First-principles data

CaZn(SCN)$_4$ [P1, #1] was studied in r²SCAN, where its net moment equals 0.00 μB/atom.

Within r²SCAN, Pt2CuZn [P4/mmm] is found to have a net moment of 0.00 μB/atom.

rocksalt CoO [Fm$\bar{3}$m, #225] was studied in HSE06+D3, where its net moment equals 1.50 μB/atom.

Within r²SCAN+rVV10, AcMgSnH [P4/nmm, #129] is found to have a net moment of 0.00 μB/atom.